Calculated properties

| crystal | symmetry | functional | reflection dip wavelength λ$_{dip}$ [nm] | reflectance R(λ$_{dip}$) [%] |
|---|---|---|---|---|
| Sr$_2$InN | Cmcm, no. 63 | r²SCAN+rVV10 | 570 | 35 |
| InTiTe$_2$ | P$\bar{3}$m1, no. 164 | r²SCAN+rVV10 | 560 | 36 |